Compound & Space group & Method & Result \\
\hline
tetragonal Ni$_{12}$Pt$_{3}$Al & P4/mmm, #123 & DFT (r2SCAN) & volume 11.7 Å³ per atom \\
rutile iridium oxide & - & HSEsol & net magnetic moment 0.31 μB per atom \\
monoclinic La(SH)S & P2$_{1}$/m, #11 & DFT (r2SCAN) & quadrupole coupling size (H) 0.154 MHz; highest NQR line (H) 0.116 MHz \\
Heusler Pd$_{2}$HfIn & - & PET-OMATPES (a learned potential that was trained on r2SCAN), at its own relaxed structure and not DFT's & volume 17.5 Å³ per atom \\
orthorhombic Te$_{2}$SO$_{3}$ & Pmn2$_{1}$, #31 & r2SCAN+rVV10 & calculated least direct gap 2.67 eV \\
HfPt2S3Se3 & P3m1 & DD-r2SCANH & calculated widest gap near the Fermi level 0.823 eV; calculated gap between filled and empty levels 0.823 eV \\
inverse trirutile Cr$_{2}$WO$_{6}$ & - & r2SCAN+U & bulk over shear modulus 2.03; longitudinal sound speed 7.53 km/s; transverse sound speed 4.11 km/s; mean sound speed 4.58 km/s; Debye temperature 625 K; minimum lattice thermal conductivity 1.8 W/(m K) \\
orthorhombic Ba$_{6}$Au$_{5}$P & Immm, #71 & DFT (r2SCAN) & unscreened plasma energy of free electrons 2.71 eV; least unscreened plasma energy over polarisations 2.53 eV; lowest plasmon 9.10 eV; plasmonic quality −ε1/ε2 at 633 nm 0.21; sunlight absorbed by an opaque piece 53 %; daylight through a 10 nm film 50 % \\